{"compound": "Zr4SiC2Sb", "space_group": "P-6m2", "method": "r²SCAN", "occupied Sb 5s band center relative to the Fermi level [eV]": -10.07, "n(Sb 5p) per atom summed over filled states": 3.5, "occupied Sb 5p band center relative to the Fermi level [eV]": -3.62}
{"compound": "BiLa6P2Te3", "space_group": "C2/m", "method": "r²SCAN+rVV10", "occupied Bi 6p band center relative to the Fermi level [eV]": -2.18, "n(P 3p) per atom summed over filled states": 3.8, "occupied P 3p band center relative to the Fermi level [eV]": -2.65, "n(Te 5s) per atom summed over filled states": 1.6, "occupied Te 5s band center relative to the Fermi level [eV]": -11.83, "n(Te 5p) per atom summed over filled states": 4.4}
{"compound": "Y6Si2AsSe3", "space_group": "C2/m", "method": "r²SCAN", "occupied As 4p band center relative to the Fermi level [eV]": -3.01, "n(Se 4p) per atom summed over filled states": 4.7, "occupied Se 4p band center relative to the Fermi level [eV]": -4.44}
{"compound": "La3P2S", "space_group": "Immm", "method": "r²SCAN+rVV10", "occupied S 3p band center relative to the Fermi level [eV]": -4.24}
{"compound": "ZnY4PTe2", "space_group": "P2/m", "method": "r²SCAN+rVV10", "occupied Te 5s band center relative to the Fermi level [eV]": -12.18, "n(Te 5p) per atom summed over filled states": 4.5, "occupied Te 5p band center relative to the Fermi level [eV]": -3.80}
{"compound": "CdIn4Sb4S", "space_group": "R3m", "method": "r²SCAN+rVV10", "occupied Sb 5s band center relative to the Fermi level [eV]": -9.45, "n(Sb 5p) per atom summed over filled states": 3.6, "occupied Sb 5p band center relative to the Fermi level [eV]": -2.61, "n(S 3p) per atom summed over filled states": 5.0, "occupied S 3p band center relative to the Fermi level [eV]": -3.50}
{"compound": "YbCsS2", "space_group": "P63/mmc", "method": "r²SCAN+rVV10", "occupied S 3p band center relative to the Fermi level [eV]": -1.64}
{"compound": "PdAsSe4", "space_group": "P2/m", "method": "r²SCAN+rVV10", "occupied Se 4p band center relative to the Fermi level [eV]": -3.16}
{"compound": "Hf4AgTe8", "space_group": "F-43m", "method": "r²SCAN+rVV10", "occupied Te 5p band center relative to the Fermi level [eV]": -3.34}
{"compound": "LaCrFeC2", "space_group": "I-4m2", "method": "r²SCAN", "occupied Fe 3d band center relative to the Fermi level [eV]": -2.66, "n(C 2p) per atom summed over filled states": 3.3, "occupied C 2p band center relative to the Fermi level [eV]": -3.90}
{"compound": "U2PaTl3Te6", "space_group": "C2/m", "method": "r²SCAN+rVV10", "occupied Te 5p band center relative to the Fermi level [eV]": -3.28}
{"compound": "Rb2TaPd3S6", "space_group": "Fmmm", "method": "r²SCAN", "occupied S 3p band center relative to the Fermi level [eV]": -4.49}
{"compound": "AmCoCsSe3", "space_group": "Cmcm", "method": "r²SCAN+rVV10", "occupied Am 5f band center relative to the Fermi level [eV]": -0.81, "n(Se 4p) per atom summed over filled states": 4.7, "occupied Se 4p band center relative to the Fermi level [eV]": -2.54}
{"compound": "Ti2PaLi2S6", "space_group": "C2/m", "method": "r²SCAN", "occupied S 3p band center relative to the Fermi level [eV]": -3.83}
{"compound": "La3Sb2S", "space_group": "Fddd", "method": "r²SCAN+rVV10", "occupied Sb 5p band center relative to the Fermi level [eV]": -2.31, "n(S 3p) per atom summed over filled states": 4.6, "occupied S 3p band center relative to the Fermi level [eV]": -4.37}
{"compound": "Y8SbP3Te4", "space_group": "R-3m", "method": "r²SCAN+rVV10", "occupied P 3p band center relative to the Fermi level [eV]": -3.37, "n(Te 5s) per atom summed over filled states": 1.6, "occupied Te 5s band center relative to the Fermi level [eV]": -12.35, "n(Te 5p) per atom summed over filled states": 4.6, "occupied Te 5p band center relative to the Fermi level [eV]": -3.98}
{"compound": "Zn2YbAs2", "space_group": "P-3m1", "method": "r²SCAN", "occupied As 4s band center relative to the Fermi level [eV]": -12.08, "n(As 4p) per atom summed over filled states": 4.4, "occupied As 4p band center relative to the Fermi level [eV]": -3.84}
{"compound": "La4As2TeS", "space_group": "Imma", "method": "r²SCAN+rVV10", "occupied As 4p band center relative to the Fermi level [eV]": -2.56, "n(Te 5s) per atom summed over filled states": 1.5, "occupied Te 5s band center relative to the Fermi level [eV]": -12.09, "n(Te 5p) per atom summed over filled states": 4.3, "occupied Te 5p band center relative to the Fermi level [eV]": -3.85, "n(S 3p) per atom summed over filled states": 4.7}